Q: What does Boltzmann equation in r2SCAN+U give for Mg4NiO5 (space group R-3m) (temperature: 300) (remark: without scattering by spins)?
A: The average lattice thermal conductivity at 300 K (r2SCAN+U) is 24.1 W/m-K, the smallest principal value of the lattice thermal conductivity tensor at 300 K from the Boltzmann transport equation with r²SCAN+U is 15.58 W/m-K and the κL,max/κL,min at 300 K from the r²SCAN+U phonon BTE is 1.82.